Calculated properties

formula; space group; case; theory; remark; result
Ti2Ni2InBi; I-42d; -; r²SCAN; -; "E above hull 0.0 meV/atom; cohesive energy 4.27 eV per atom; density 8.35 g/cm^3; heat of formation with spin-orbit effects included -0.352 eV per atom"
monoclinic Y2RhGa; P21/m; -; r²SCAN; -; "number of 4p electrons per gallium atom in filled states 2.3; normalized first moment of the occupied Ga 4p projected density of states about EF -2.02 eV"
rock-salt strontium oxide; -; lithium at the strontium position; DD-RSH-CAM; further charges may be stable; "transition level ε(0/−) measured from the VBM 1.95 eV; transition level ε(0/−) measured down from the CBM 4.44 eV"
monoclinic Na2NiMn2O6; C2/m; -; r²SCAN+U; -; E_form -1.9 eV per atom
HfSnO3; R-3; -; G0W0 with the Bethe-Salpeter equation (from r²SCAN); estimated for the indirect exciton, with the direct one at 4.65 eV; theoretical Eg^opt (G0W0+BSE) 3.50 eV
triclinic RbCdGeAs2; P-1; -; r²SCAN+rVV10; -; "dE_g/dP 41.9 meV/GPa; theoretical volume deformation potential of the band gap aV -1.13 eV; theoretical change in the smallest direct energy gap per unit volumetric strain -0.98 eV; bulk modulus B 27.0 GPa"
C20H15BrN2OS; P-1; -; r²SCAN+rVV10; -; "number of 2p electrons per nitrogen atom in filled states 3.5; band center ε_2p − E_VBM of occupied N states -6.20 eV; number of 3p electrons per sulfur atom in filled states 4.3; band center ε_3p − E_VBM of occupied S states -1.31 eV; number of 4p electrons per bromine atom in filled states 5.0; band center ε_4p − E_VBM of occupied Br states -2.52 eV"
NiTi4(PO4)6; R-3; -; r²SCAN+U; -; net magnetization 0.1 μB/atom
tetragonal Zn2In2Bi; P4/mbm; -; r²SCAN; -; "main component Vzz of the EFG tensor at Zn -2.86 ×10²¹ V/m²; asymmetry parameter of the electric field gradient at Zn 0.27; abs(CQ) for Zn 8.45 MHz; highest Zn NQR frequency 2.50 MHz; main component Vzz of the EFG tensor at In 7.39 ×10²¹ V/m²; asymmetry parameter of the electric field gradient at In 0.31"
monoclinic Ta4Nb3Mo4; C2/m; -; r²SCAN; -; N(EF) 0.83 per eV per atom
orthorhombic Ca2CrO4; Pna21; -; HSE06; -; theoretical direct gap Eg^dir 3.71 eV
hexagonal LaPdSb; P63/mmc; -; r²SCAN+rVV10; -; "wavelength at the reflectance minimum 530 nm; dip reflectivity R_dip 40 %"
tetragonal La2Pd3PtGe4; P-4m2; -; r²SCAN; -; "interband ε2 at 0.5 eV 66; interband ε2 at 0.75 eV 47; interband ε2 at 1 eV 28; interband ε2 at 1.25 eV 21; interband ε2 at 1.5 eV 18; interband ε2 at 2 eV 12"
Nb2AuAl; I4/mmm; -; r²SCAN; -; N(EF) with SOC 0.66 per eV per atom
I4/mmm SnF4(001) on P63/mmc MoSe2(0001), fit 2; -; -; r²SCAN+rVV10 with HSE06 band edges; -; "VBO (film − the substrate) -5.12 eV; CBO (film − the substrate) -0.975 eV"
Au2Ag7Sn3; Amm2; -; TM; doubtful; DOS within ~0.4 eV of EF 0.320 states/eV per atom
Zr3AlC2 MAX phase; P63/mmc; -; r²SCAN; -; average interband ε₂ between 800 and 2500 nm 24
post-perovskite magnesium metagermanate; -; interstitial oxygen, at the defect's most favorable μ limit; r²SCAN with HSE06 band edges; -; "E_form at the VBM (q = +2) 2.22 eV; E_form at the VBM (q = +1) 1.86 eV; E_form at the VBM (q = 0) 3.32 eV; E_form at the VBM (q = -1) 7.88 eV; E_form at the VBM (q = -2) 11.91 eV"
tetragonal Ca3AgIn2; P4/mmm; -; LDA; doubtful; DOS within ~0.2 eV of EF 0.492 states/eV per atom
monoclinic Sm2Ta2O7Cl2; C2/m; T = 300 K; r²SCAN; -; "lattice thermal conductivity along the a axis 4.0 W m-1 K-1; lattice contribution to the b-axis thermal conductivity 9.2 W m-1 K-1; lattice thermal conductivity κl in the c direction 4.3 W m-1 K-1"
RhPd2Cu9; P4/mmm; -; r²SCAN; -; "interband ε2 at 0.5 eV 42; interband ε2 at 0.75 eV 30; interband ε2 at 1 eV 27; interband ε2 at 1.25 eV 24; interband ε2 at 1.5 eV 23; interband ε2 at 2 eV 17"
Ag10Si3S11; P-1; S vacancy, site 2i at 0.28 0.16 0.61; r²SCAN with HSE06 band edges; further charges may be stable; "zero-phonon line for electron capture in charge state +2 1.11 eV; relaxation energy for electron capture in charge state +2 0.57 eV; ⟨ħω⟩ (e⁻ capture, initial q = +2) 28 meV; classical activation energy for non-radiative electron capture by a centre of charge +2 0.13 eV; luminescence peak if a centre of charge +2 captures an electron radiatively 0.54 eV; photoluminescence linewidth at 300 K for recombination of a conduction-band electron with the defect in charge state +2 0.42 eV"
Cu4Al; P213; -; r²SCAN; -; "modulus of rigidity (G) 55.4 GPa; Young's modulus E 147 GPa; Poisson ratio 0.33; density 7.66 g/cm^3; bulk modulus B 145 GPa; universal anisotropy index A^U 0.31"
Mg3Pd2Sn3; Cmcm; -; r²SCAN; -; "absorption cross section per particle volume (C_abs/V) for a small sphere immersed in water, 400 to 700 nm 16 μm²/μm³; absorption cross section per particle volume (C_abs/V) for a small sphere immersed in water, 700 to 1350 nm 5.1 μm²/μm³"